First-principles data

| Compound | Space group | Functional | avg. mh* [m_0] |
|---|---|---|---|
| RbAuBr3 | C2/m | r²SCAN+rVV10, averaged at 300 K | 0.36 |
| vacancy-ordered double perovskite Tl2ZrCl6 | Fm-3m | r²SCAN, averaged at 300 K | 1.90 |